triclinic Mn₇Fe(PO₄)₁₂ (P1) | r2SCAN+U | average net Bader charge per Mn atom 2.17 e | average net Bader charge per Fe atom 2.10 e | average net Bader charge per P atom 3.90 e | average net Bader charge per O atom -1.33 e
orthorhombic Pd₂B (palladium boride) (Pnnm), (001)-plane biaxial strain: +0.75% | SevenNet-l3i5 (machine-learned potential) | energy relative to the unstrained structure 0.771 meV per atom | average in-plane stress (tensile positive) 1.266 GPa
trigonal B₃P₂N (P3m1) | r2SCAN meta-GGA | average volume per atom 9.8 Å3/atom
calcite CaCO3 (R-3c) | DFT-LDA | static relative permittivity 9.0; vs measured: static permittivity 8 (calcite, typical rounded value, at MHz to GHz)
hexagonal KZnP (potassium zinc phosphide) (P6₃/mmc), (112̄0)-oriented surface, d_slab = 8.1 Å | DFT (PBEsol) | conduction band minimum below the vacuum level 2.42 eV
W3Ta2C5 (P-6m2), on the lattice of W3Mo2C5 | r2SCAN+SOC | mean density of states in a window of roughly ±0.2 eV centred on EF 0.377 states/eV per atom
hexagonal FeGa₂Al₆ intermetallic (P6̄2m) | r2SCAN meta-GGA | formation energy per atom -0.05 eV atom⁻¹
tetragonal Hf₈Si (hafnium silicide) (I4/mmm) | r2SCAN meta-GGA | plasma frequency ωp 3.00 eV | r.m.s. Fermi speed 2.80 ×10⁵ m/s | interconnect figure of merit ρλ 17.2 ×10⁻¹⁶ Ω m² | smallest principal plasma frequency 2.96 eV | ωp,max 3.06 eV | ρλ along the most favorable axis 15.9 ×10⁻¹⁶ Ω m²